DFT results

compound  symmetry  theory  mean Bader charge (Cu) [e]  mean Bader charge (Pt) [e]  mean Bader charge (Se) [e]
CuPtSe3  #12  r²SCAN  0.46  0.17  -0.21